Computed values

monoclinic Ac2C2I in C2/c | r2SCAN+rVV10 | per-atom electron population of the occupied Ac(6d) states: 2.0 | per-atom electron population of the occupied Ac(5f) states: 0.3 | centroid of the occupied Ac 5f PDOS (EF = 0): -3.49 eV | per-atom electron population of the occupied C(2p) states: 3.0 | per-atom electron population of the occupied I(5p) states: 5.1 | centroid of the occupied I 5p PDOS (EF = 0): -5.22 eV